LuY3O6 (lutetium yttrium oxide) [C2, No. 5] by r2SCAN -> K/G 2.24, longitudinal sound velocity 6.32 km s⁻¹, shear wave velocity 3.34 km s⁻¹, average sound speed v_avg 3.74 km s⁻¹, TD 455 K, amorphous limit of the lattice thermal conductivity 1.2 W/m·K
Ge (110)–AuAl2 interface by r2SCAN with HSE06 band edges (remark: this method failed its lab check) -> φBn 0.67 eV, φBp -0.02 eV
CaCu4As2 (calcium copper arsenide) [P42/mnm, No. 136] by r2SCAN -> real permittivity ε′ at 633 nm 8.9, imaginary permittivity ε″ at 633 nm 23
VOF3 [P1] by r2SCAN+rVV10 -> conduction-band effective mass 29.00 m_0
Ba2Pd6SnGe (barium palladium tin germanide) [C2/m, No. 12] by r2SCAN -> ρλ along the worst axis 24.6 ×10⁻¹⁶ Ω m²
RbBi(SO4)2 [R-3, No. 148] by r2SCAN -> conduction-band effective mass 2.00 m_0
DyAsTe [Pnma, No. 62] by r2SCAN -> K/G 1.49, longitudinal sound velocity 4.08 km s⁻¹, shear wave velocity 2.43 km s⁻¹, average sound speed v_avg 2.69 km s⁻¹, TD 273 K, amorphous limit of the lattice thermal conductivity 0.58 W/m·K
Sc6CP2S3 [C2/m, No. 12] by r2SCAN -> single-crystal elastic constant C46 -6.8 GPa
B1 CdO (100)/cubic SiC2N4 (100) by r2SCAN+rVV10 -> shortest distance across the interface 1.64 Å, interface dipole potential -3.54 eV
intermetallic Sr5Mg4Al [P4/mmm, No. 123] by r2SCAN -> unscreened plasma energy of the conduction electrons 4.00 eV, minimum unscreened plasma energy over polarizations 3.59 eV, ħω of the lowest plasmon 8.65 eV, −ε1/ε2 at 633 nm 0.32, solar energy absorption of an opaque layer 35 %, T_vis of a 10 nm film 37 %
Al4Si3 [P-4m2] by r2SCAN -> total magnetic moment per atom 0.00 Bohr magnetons per atom
AgOF2 [C2, No. 5] by r2SCAN+rVV10 -> mdh* 18 m_0, effective density of states in the valence band at room temperature 1.9e+21 per cm³, VB1–VB2 splitting in the spin channel of the VBM 0.00 eV
MgV(CO3)2 [R-3, No. 148] by r2SCAN+U -> ⟨q_Bader⟩(Mg) 1.78 e, ⟨q_Bader⟩(V) 1.59 e, ⟨q_Bader⟩(C) 2.39 e, ⟨q_Bader⟩(O) -1.36 e
ZrTaSb (zirconium tantalum antimonide) [I4/mmm, No. 139] by r2SCAN -> zirconium electric field gradient (Vzz) -7.88 ×10²¹ V/m², EFG asymmetry parameter η at the Zr site 0.00, absolute value of the nuclear quadrupole coupling constant of zirconium 33.5 MHz, highest-frequency Zr NQR line 10.1 MHz, tantalum electric field gradient (Vzz) -25.5 ×10²¹ V/m², EFG asymmetry parameter η at the Ta site 0.21
La4AmN5 (lanthanum americium nitride) [I4, No. 79] by HSE06 -> computed Eg^dir 0.66 eV
W7MoSe16 (tungsten molybdenum selenide) [P-6m2, No. 187] by r2SCAN and r2SCAN+rVV10 -> highest linear electro-optical (Pockels) coefficient 0.03 pm/V, max. electro-optic FOM (n³r) 1.90 pm/V, maximum electro-optic figure of merit n³r/ε (ε along the field) 0.13 pm/V
Ta2NiPd6 [Fmmm] by r2SCAN -> ⟨q_Bader⟩(Ta) 1.51 e, ⟨q_Bader⟩(Ni) -0.20 e, ⟨q_Bader⟩(Pd) -0.47 e
In4As3P [Pmm2, No. 25], for T = 300 K by r2SCAN+rVV10 -> median free path of the heat carriers 700 nm, κ-weighted median phonon speed 2.3 km s⁻¹, median relaxation time of heat-carrying phonons 310 ps
C6H18Si2Te [C2/c] by rVV10 -> conduction-band effective mass 0.50 m_0
intermetallic Y3Mg2Pd3In [Amm2, No. 38] by r2SCAN -> volume-normalized absorption cross section of a small nanosphere in water (400–700 nm) 24 μm²/μm³, volume-normalized absorption cross section of a small nanosphere in water (700–1350 nm) 6.6 μm²/μm³
In3Al2BP6 [P3m1] by HSE06 (remark: doubtful: it includes the strain energy of another functional's geometry) -> formation energy from the elements -0.25 eV per atom
Hf2PtS4Se2 [P3m1, No. 156] by MACE-MPA-0+D3(BJ) (machine-learned potential) -> atomic volume 21.4 A^3/atom
intermetallic MgNi [Pm-3m, No. 221] by r2SCAN -> real permittivity ε′ at 633 nm -8.2, imaginary permittivity ε″ at 633 nm 11
intermetallic MgY2Cu [P4mm, No. 99] by PBEsol -> C13 41.04 GPa, C33 71.05 GPa, C44 28.71 GPa, Drude plasma energy ħω_p averaged over directions 4.148 eV, unscreened plasma energy in the basal plane 4.172 eV, ωp ∥ c 4.101 eV
Cu2CdGeSeS3 [Cm, No. 8], In incorporated on the Cd sublattice (In_Cd) by DD-RSH-CAM -> (0/+) level relative to the valence band maximum 1.85 eV, donor ionization energy (0/+) 0.01 eV
BaO3 (barium oxide) [Aea2, No. 41], P = 7.5 GPa by PBE0+SOC -> atomic volume 15.0 A^3/atom
hexagonal InGaO3 [P63/mmc], holes by r2SCAN + spin-orbit coupling -> Seebeck coefficient at 600 K and a carrier concentration of 1e+18 cm⁻³ 844 μV/K, Seebeck coefficient at 600 K and a carrier concentration of 1e+19 cm⁻³ 646 μV/K, Seebeck coefficient at 600 K and a carrier concentration of 1e+20 cm⁻³ 448 μV/K, Seebeck coefficient at 600 K and a carrier concentration of 1e+21 cm⁻³ 254 μV/K
1T-NbTe2 [P-3m1] by optB88-vdW -> wavenumber of the lowest-lying optical phonon at the Brillouin zone centre (negative if imaginary) 103.5 1/cm
intermetallic AgGaAl4 [P21/m, No. 11] by r2SCAN -> ε2^inter(0.5 eV) 207, ε2^inter(0.75 eV) 135, ε2^inter(1 eV) 75, ε2^inter(1.25 eV) 55, ε2^inter(1.5 eV) 40, ε2^inter(2 eV) 25
α-Zn3(BO3)(PO4) by r2SCAN -> O 2p PDOS per atom integrated over occupied states 5.2, occupied O 2p band center relative to the valence band maximum -3.26 eV
CaLaAgS2Se [Cmcm, No. 63], at the lattice parameters of PbLaAgS2Se by evGW@r2SCAN -> computed direct gap Eg,dir 3.512 eV
BaB2S4 [R-3, No. 148] by r2SCAN+rVV10 -> conduction-band effective mass 1.70 m_0